{"compound": "C8H22MnSi2", "space_group": "P-1, No. 2", "method": "r2SCAN+rVV10 shifted to the HSE06 gap", "refractive index at 589 nm for light polarized at 5° to b": 1.67, "RI at 589 nm (29° from the c axis)": 1.68, "n(589 nm) at 14° from the a axis": 1.71}
{"compound": "Ag2OF3", "space_group": "P-1, No. 2", "method": "r2SCAN+rVV10 shifted to the HSE06 gap", "refractive index at 589 nm for light polarized at 35° to b": 1.75, "RI at 589 nm (18° from the c axis)": 2.56, "n(589 nm) at 4° from the a axis": 5.95}
{"compound": "CrAgBaSe3", "space_group": "P2_1/m, No. 11", "method": "r2SCAN shifted to the HSE06 gap", "refractive index at 589 nm nearly normal to the bc plane": 3.42, "RI at 589 nm (4° from the c axis)": 3.59, "index of refraction for b-polarized light (589 nm)": 3.92}
{"compound": "Nd2SiO4Se", "space_group": "Pbcm, No. 57", "method": "r2SCAN shifted to the HSE06 gap", "refractive index for 589 nm light polarised parallel to the a-axis": 2.28, "index of refraction for b-polarized light (589 nm)": 2.26, "refractive index for 589 nm light polarised parallel to the c-axis": 2.25}